DFT results

## Ag2TeS3 (Cc)
r2SCAN+rVV10, harmonic, at constant volume results
lattice specific heat at 298 K in the harmonic approximation (r2SCAN): 140.4 J/(mol K)

## Pt4Ni3Ga (I4/mmm), (100) surface, 3.8 Å film
PBEsol+DMFT results
Sommerfeld coefficient: 103.12 mJ/(mol K²)